Computed values

Th5OsPt4 [I4/m], compare: mixture
functional: PBEsol
V_PBEsol: 24.84 Å³/atom
E_f (PBEsol): -0.953 eV per atom